Simulation summary

Crystal, Space group, Case, Method, Remark, Result, expt.
rhombohedral Ga₄B₃Sb₇, R3m, -, PBEsol, "metallic, and in good metals electrons carry most of the heat; the lattice part leaves out scattering by electrons, so may be too high", lowest optical phonon at the zone centre (negative if imaginary) 29.83 cm⁻¹; lattice thermal conductivity along the c axis at 300 K 14.97 W/(m K), -
rhombohedral Ga₂Se₂Te, R3m, -, optB88-vdW, -, lowest optical phonon at the zone centre (negative if imaginary) -70.76 cm⁻¹, -
trigonal HfSnS₄, P3m1, uniaxial strain ε = +3% along [11̄00], HSE06+D3, -, lowest optical phonon at the zone centre (negative if imaginary) 17.19 cm⁻¹, -
rhombohedral CsNa₂As, R3m, -, PBEsol, -, lowest optical phonon at the zone centre (negative if imaginary) 40.66 cm⁻¹, -
Hg2Zn4S5Se, R3m, "+2% biaxial strain in the (0001) plane, other dimensions held", HSE06, -, lowest optical phonon at the zone centre (negative if imaginary) 24.53 cm⁻¹, -
monoclinic Ag₂CdGeS₃Se, Cm, -, SevenNet-0 (machine-learned potential), -, lowest optical phonon at the zone centre (negative if imaginary) 37.11 cm⁻¹, -
In3Pb, Pm-3m, -, PET-OMat-S (machine-learned potential), -, lowest optical phonon at the zone centre (negative if imaginary) 39.99 cm⁻¹, -
tetragonal CaY₂Au₃, P4/mmm, -, PET-MAD-S 1.6 (machine-learned potential), -, lowest optical phonon at the zone centre (negative if imaginary) 39.06 cm⁻¹, -
double perovskite Ba2MnWO6, Fm-3m, -, PBEsol, not the ground state; doubtful, lowest optical phonon at the zone centre (negative if imaginary) 55.14 cm⁻¹, -
cubic ordered In₀.₂₅Al₀.₇₅Sb, P4̄3m, under 3 GPa pressure, r²SCAN, -, lowest optical phonon at the zone centre (negative if imaginary) 47.48 cm⁻¹; mean lattice thermal conductivity at 300 K 20.14 W/(m K); mean lattice thermal conductivity at 300 K with a single isotope of each element 20.33 W/(m K), -
AgNaSn2I6, R3, -, r²SCAN, -, lowest optical phonon at the zone centre (negative if imaginary) 27.76 cm⁻¹, -
monoclinic Ag₆AsPS₈, Pm, -, HSE06, -, lowest optical phonon at the zone centre (negative if imaginary) 29.83 cm⁻¹, -
C11b Ti₂Pd, -, uniaxial strain ε = -2.25% along [100], EAM (force field), -, lowest optical phonon at the zone centre (negative if imaginary) 179.2 cm⁻¹, -
AgGaTe2, I-42d, "+3% biaxial strain in the (110) plane, other dimensions held", HSE06, -, lowest optical phonon at the zone centre (negative if imaginary) 35.71 cm⁻¹, -
rhombohedral CsBa₂TlI₆, R3, -, r²SCAN, -, lowest optical phonon at the zone centre (negative if imaginary) 23.36 cm⁻¹; mean electronic relative permittivity 3.144; long-wavelength refractive index (mean over directions) 1.773; birefringence (extraordinary less ordinary index) -0.020, -
cubic Cs₂LiAlCl₆, Fm3̄m, under 1 GPa pressure, r²SCAN, -, lowest optical phonon at the zone centre (negative if imaginary) 65.17 cm⁻¹; mean electronic relative permittivity 2.930; long-wavelength refractive index (mean over directions) 1.712; birefringence (extraordinary less ordinary index) 0.000, -
CuPt-ordered Ga₀.₅Al₀.₅As, R3m, -, PBEsol, -, lowest optical phonon at the zone centre (negative if imaginary) 63.07 cm⁻¹; mean lattice thermal conductivity at 300 K 34.97 W/(m K); lattice thermal conductivity across the c axis at 300 K 36.40 W/(m K); lattice thermal conductivity along the c axis at 300 K 32.10 W/(m K); mean lattice thermal conductivity at 300 K with a single isotope of each element 35.42 W/(m K), "Ga0.5Al0.5As (alloy, F-43m): thermal conductivity = 11 W/(m K) (alloy)"
monoclinic In₂Al₃As₄Sb, Cm, -, MACE-MPA-0 (machine-learned potential), -, lowest optical phonon at the zone centre (negative if imaginary) 48.86 cm⁻¹, -
rhombohedral InC₃O₆H₃, R3m, -, r²SCAN, -, lowest optical phonon at the zone centre (negative if imaginary) 53.83 cm⁻¹; mean electronic relative permittivity 3.241; long-wavelength refractive index (mean over directions) 1.800; birefringence (extraordinary less ordinary index) -0.025, -
hexagonal Sc₂Pb, P6₃/mmc, lattice fixed to that of Sc₂Sn, PBEsol, -, lowest optical phonon at the zone centre (negative if imaginary) 56.08 cm⁻¹, -
KRbLaYTe4, P2/m, "+1.6% biaxial strain in the (001) plane, other dimensions held", PET-OMat-S (machine-learned potential), -, lowest optical phonon at the zone centre (negative if imaginary) 44.59 cm⁻¹, -
rhombohedral Ta₂PtAg₃, R3̄m, -, HSE06, -, lowest optical phonon at the zone centre (negative if imaginary) -65.17 cm⁻¹, -
rhombohedral SnB₂TiO₆, R3̄, under biaxial strain of +1.6% in the (112̄0) plane, PBEsol, -, lowest optical phonon at the zone centre (negative if imaginary) -76.62 cm⁻¹; mean electronic relative permittivity 5.752; long-wavelength refractive index (mean over directions) 2.398, -
cubic Nb₃Co, Fm3̄m, -, HSE06, -, lowest optical phonon at the zone centre (negative if imaginary) 185.2 cm⁻¹, -
Ca4Sc6O13, I-43m, -, MACE-MPA-0 (machine-learned potential), -, lowest optical phonon at the zone centre (negative if imaginary) 64.02 cm⁻¹, -
CsBiS2, R3m, -, PBEsol, -, lowest optical phonon at the zone centre (negative if imaginary) 44.05 cm⁻¹; mean electronic relative permittivity 7.913; mean lattice thermal conductivity at 300 K 1.646 W/(m K); lattice thermal conductivity across the c axis at 300 K 1.855 W/(m K); lattice thermal conductivity along the c axis at 300 K 1.229 W/(m K); mean lattice thermal conductivity at 300 K with a single isotope of each element 1.647 W/(m K), -
tetragonal InAl₄P₃As₂, I4̄m2, -, PBEsol, -, lowest optical phonon at the zone centre (negative if imaginary) 53.28 cm⁻¹, -
TiV2C2, R-3m, -, r²SCAN, -, lowest optical phonon at the zone centre (negative if imaginary) 159.8 cm⁻¹, -
monoclinic Ag₂B₂TeS₂Se, C2, under biaxial strain of +3.6% in the (001) plane, PBEsol, -, lowest optical phonon at the zone centre (negative if imaginary) 23.51 cm⁻¹; mean electronic relative permittivity 9.603; long-wavelength refractive index (mean over directions) 3.099, -
cubic ScAgCuIn, F4̄3m, -, HISS, -, lowest optical phonon at the zone centre (negative if imaginary) 106.5 cm⁻¹, -
rhombohedral Mg₇S₅SeTe, R3m, -, MACE-MPA-0 (machine-learned potential), -, lowest optical phonon at the zone centre (negative if imaginary) 47.47 cm⁻¹, -
CuInAl3GaO8, R3m, "-1.5% biaxial strain in the (0001) plane, other dimensions held", HSE06, -, lowest optical phonon at the zone centre (negative if imaginary) 115.3 cm⁻¹, -